## C10H10Li2O8S2 in P21/c
r2SCAN+rVV10 results
bulk modulus B: 25 GPa

## TiNbCrMn in F-43m
r²SCAN results
bulk modulus B: 156 GPa

## HfIr6Sn in Amm2
PET-MAD-S 1.6 (machine-learned potential) results
bulk modulus B: 255 GPa

## Mg2Ge3O8 in P63mc
r2SCAN+U results
bulk modulus B: 163 GPa

## La3Mg4 in I4/mmm
r²SCAN results
bulk modulus B: 32 GPa

## Y6ScS8 in Fm-3m
r²SCAN results
bulk modulus B: 88 GPa

## MgIn2SnN4 in I-42m
PBEsol results
bulk modulus B: 131 GPa

## Ca3Ni7B2 in R-3m
r²SCAN results
bulk modulus B: 114 GPa

## KSi2O4(OH) in C2/m
r²SCAN results
bulk modulus B: 34 GPa

## LaO(O2) in Cmcm
r²SCAN results
bulk modulus B: 98 GPa

## A15 Nb3Sn in Pm-3n
LDA results
bulk modulus B: 187 GPa
experimental value: bulk modulus = 165 GPa (A15, 35 K, adiabatic)

## Ba2Cu2Cd2S5 in C2/m
r²SCAN results
bulk modulus B: 50 GPa

## Sc2O in P-3m1
r²SCAN results
bulk modulus B: 112 GPa

## HoMn6Sn4Ge2 in P6/mmm
r²SCAN results
bulk modulus B: 67 GPa

## SiO2 in I-43m
r²SCAN results
bulk modulus B: 20 GPa
experimental value: SiO2 (amorphous): bulk modulus = 36 GPa (293 K, vitreous silica aged at 1000 C)

## Ba4CaZr5O15 in P4/mmm
r²SCAN results
bulk modulus B: 164 GPa